ScV2Ru3 (space group P4/mmm) by r²SCAN → C11 384 GPa, C12 134 GPa, C13 136 GPa, C33 338 GPa, C44 93.0 GPa, C66 82.2 GPa
PbCo2(HPO3)3 (space group Cm) by r²SCAN+U → C46 -4.7 GPa
Sr2NiPdAl4 (space group Amm2) by r²SCAN → C44 29.3 GPa, C55 29.8 GPa, C66 62.5 GPa
C4H9Br2NO2Pb2 (space group P-1) by r²SCAN+rVV10 → C24 0.3 GPa, C25 -0.1 GPa, C26 -0.7 GPa, C34 -4.0 GPa, C35 -0.9 GPa, C36 0.4 GPa
EuMgPb (space group Pnma) by r²SCAN → C11 68.0 GPa, C12 22.3 GPa, C13 17.2 GPa, C22 78.3 GPa, C23 33.7 GPa, C33 57.0 GPa
WRuIr2 (space group Cmcm) by r²SCAN → C11 697 GPa, C12 206 GPa, C13 196 GPa, C22 675 GPa, C23 207 GPa, C33 750 GPa
BaB2O4 (barium metaborate) (space group Pbcn) by r²SCAN → C44 13.1 GPa, C55 14.8 GPa, C66 68.0 GPa
Ca2SiN2 (space group Cmce) by r²SCAN → C11 160 GPa, C12 54.4 GPa, C13 42.8 GPa, C22 191 GPa, C23 54.3 GPa, C33 167 GPa
C13H12AgN3O3 (space group P-1) by r²SCAN+rVV10 → C24 10.5 GPa, C25 -3.8 GPa, C26 -2.6 GPa, C34 19.0 GPa, C35 -10.0 GPa, C36 -5.3 GPa
Na2UW2O10 (space group P-1) by r²SCAN → C45 5.5 GPa, C46 3.9 GPa, C56 0.3 GPa
ScNiPtCu (space group Pmmm) by r²SCAN → C44 100 GPa, C55 63.6 GPa, C66 88.0 GPa
RbEuIrH6 (space group F-43m) by r²SCAN → C11 62.7 GPa, C12 23.3 GPa, C44 13.1 GPa
Dy3NiSi2 (space group Pnma) by r²SCAN → C44 67.5 GPa, C55 51.5 GPa, C66 62.8 GPa
Sr2Hf3S8 (space group C2/m) by r²SCAN+rVV10 → C44 29.7 GPa, C55 29.1 GPa, C66 7.8 GPa, C15 -0.1 GPa, C25 4.1 GPa, C35 -2.2 GPa
Mg3IrCu2 (space group P-3m1) by r²SCAN → C11 186 GPa, C12 68.9 GPa, C13 45.2 GPa, C33 201 GPa, C44 39.6 GPa, C14 -28.9 GPa
Fe7Ni2 (space group P-3m1) by r²SCAN → C11 329 GPa, C12 139 GPa, C13 100 GPa, C33 340 GPa, C44 78.0 GPa, C14 -28.1 GPa
HfZrBiAs (space group P-6m2) by r²SCAN → C11 161 GPa, C12 74.7 GPa, C13 85.9 GPa, C33 177 GPa, C44 99.4 GPa
YGe2NbO8 (space group I-4m2) by r²SCAN → C11 351 GPa, C12 69.3 GPa, C13 133 GPa, C33 448 GPa, C44 79.9 GPa, C66 38.2 GPa
Ca5Pd6Si6 (space group Im-3m) by r²SCAN → C11 163 GPa, C12 47.9 GPa, C44 47.3 GPa
Hf4Mn2In5 (space group P2/m) by r²SCAN → C11 148 GPa, C12 62.0 GPa, C13 54.8 GPa, C22 150 GPa, C23 59.9 GPa, C33 179 GPa
ZnSc2S4 (space group Pnma) by r²SCAN → C44 38.7 GPa, C55 39.3 GPa, C66 36.1 GPa
HfNiCu4 (space group F-43m) by r²SCAN → C11 264 GPa, C12 126 GPa, C44 63.9 GPa
YVPt2Sn2 (space group Pmn21) by r²SCAN → C11 207 GPa, C12 87.7 GPa, C13 95.5 GPa, C22 184 GPa, C23 88.1 GPa, C33 194 GPa
SrCaCr(PO4)2 (space group P-1) by r²SCAN+U → C11 120 GPa, C12 55.7 GPa, C13 61.5 GPa, C22 138 GPa, C23 52.9 GPa, C33 141 GPa